First-principles data

DFT-PBEsol predicts that Sc2InAlN4 (space group Pm) (+1% uniaxial strain along [010]) (remark: without LO-TO splitting) has a highest zone-center phonon of 664 cm⁻¹. PET-OMAD-S (machine-learned potential) gives PtIrMoW (space group Pmmm, no. 47) (remark: without LO-TO splitting) a highest zone-center phonon of 190 cm⁻¹. MACE-MPA-0 (machine-learned potential) gives VSi (space group P2_13, no. 198) (remark: without LO-TO splitting) a highest zone-center phonon of 413 cm⁻¹. DFT-r2SCAN gives GaIrTiMg (space group F-43m, no. 216) (remark: without LO-TO splitting) a highest zone-center phonon of 316 cm⁻¹. r²SCAN+rVV10 gives PbF4 (space group I4/mmm, no. 139) (remark: without LO-TO splitting) a highest zone-center phonon of 603 cm⁻¹. DFT-PBEsol predicts that gamma-TiAl (space group P4/mmm) (+1.5% uniaxial strain along [110]) (remark: without LO-TO splitting) has a highest zone-center phonon of 312 cm⁻¹. DFT-PBEsol gives In2Au3Mg (space group P-3m1, no. 164) (remark: doubtful: it relaxed to a cell whose proportions differ from the given one's by over 8%; without LO-TO splitting) a highest zone-center phonon of 210 cm⁻¹. DFT-PBEsol predicts that Al3ZnTi3Si2 (space group P-62m, no. 189) (remark: without LO-TO splitting) has a highest zone-center phonon of 419 cm⁻¹. r²SCAN+D3(BJ) gives Hg2AsI2 (space group P-1, no. 2) (remark: without LO-TO splitting) a highest zone-center phonon of 246 cm⁻¹. DFT-r2SCAN predicts that AlGa4N2As3 (space group R3m, no. 160) (biaxial ε∥ = +1%, (0001) plane) (remark: without LO-TO splitting) has a highest zone-center phonon of 690 cm⁻¹. r²SCAN+rVV10 predicts that Ag2AsPS4 (space group P1, no. 1) (remark: without LO-TO splitting) has a highest zone-center phonon of 489 cm⁻¹. DFT-r2SCAN predicts that sodalite-type Na4Ga3Ge3O12BH4 (remark: without LO-TO splitting) has a highest zone-center phonon of 2390 cm⁻¹. DFT-r2SCAN predicts that W (space group Pm-3n) (+1.2% biaxial strain in the (110) plane) (remark: without LO-TO splitting) has a highest zone-center phonon of 244 cm⁻¹. DFT-r2SCAN gives W3Ti2 (space group R-3m, no. 166) (biaxial ε∥ = +2%, (0001) plane) (remark: without LO-TO splitting) a highest zone-center phonon of 272 cm⁻¹. DFT-r2SCAN gives hilgardite-1A (Ca2B5O9Cl·H2O) (space group P1) (remark: without LO-TO splitting) a highest zone-center phonon of 3642 cm⁻¹. SevenNet-l3i5 (machine-learned potential) predicts that PbTl2F2I4 (space group I4/mmm, no. 139) (remark: without LO-TO splitting) has a highest zone-center phonon of 374 cm⁻¹. BEEF-vdW gives UHg2 (space group P6/mmm) (remark: without LO-TO splitting) a highest zone-center phonon of 106 cm⁻¹. DFT-r2SCAN predicts that TlBF4 (space group Pnma, no. 62) (remark: without LO-TO splitting) has a highest zone-center phonon of 1145 cm⁻¹. PET-OMat-S (machine-learned potential) predicts that PtWGe (space group Pnma, no. 62) (remark: without LO-TO splitting) has a highest zone-center phonon of 244 cm⁻¹. rVV10+SOC gives BeBaPH (space group P3m1, no. 156) (remark: without LO-TO splitting) a highest zone-center phonon of 1506 cm⁻¹. DFT-r2SCAN predicts that InTlRb2Br4 (space group P2/m, no. 10) (remark: without LO-TO splitting) has a highest zone-center phonon of 92 cm⁻¹. PET-OMat, harmonic, on a structure that the potential relaxed and DFT didn't gives spinel Cr2HgS4 (remark: without LO-TO splitting) a highest zone-center phonon of 359 cm⁻¹. DFT-PBEsol predicts that WMoSi2 (space group P-6m2) (remark: without LO-TO splitting) has a highest zone-center phonon of 441 cm⁻¹. DFT-PBEsol predicts that InPd4Sn (space group Cmmm, no. 65) (remark: without LO-TO splitting) has a highest zone-center phonon of 197 cm⁻¹.